## β′-molybdenum(VI) oxide (P21/c)
r2SCAN+U results
unit cell volume (32 atoms): 427.8 Å³

## SnSi4Ge5 (Cm)
GFN1-xTB (tight binding) results
unit cell volume: 478.0 Å³
number of formula units Z: 2

## rubidium lithium zirconium telluride Rb2Li2ZrTe4 (C222)
r²SCAN results
unit cell volume: 657.0 Å³
number of formula units Z: 2
volume per atom: 36.50 Å³

## lutetium gallium aluminum oxide LuGaAl2O6 (Cm)
GGA-PBEsol results
unit cell volume: 216.7 Å³
number of atoms in the cell: 20

## AlGe2TaO6 (Fm-3m)
GGA-PBE results
unit cell volume: 463.4 Å³
number of atoms in the cell: 40

## Al2Ga3BAs6 (P3m1)
GGA-PBEsol results
unit cell volume (Z = 1): 254.5 Å³

## SrCa2NBi (P4/mmm)
GGA-PBEsol results
unit cell volume: 122.6 Å³
number of formula units Z: 1
volume per atom: 24.52 Å³

## La2SiO4I2 (P21/c)
r2SCAN+D4 results
unit cell volume: 1630 Å³
number of atoms in the cell: 72